intermetallic IrCuSn₄ (P4/mmm, no. 123); DFT-PBEsol; ΔEf -0.15 eV per atom